First-principles data

[r²SCAN] La2AuZn [Pm, #6]: formation energy = -0.6 eV/atom
[r²SCAN+rVV10] C2H6N4O [P21/c]: shear modulus = 8.1 GPa, Young's modulus = 21.4 GPa, Poisson ratio = 0.32, density = 1.51 g/cm³, hydrostatic bulk modulus = 15.0 GPa, universal anisotropy index = 3.1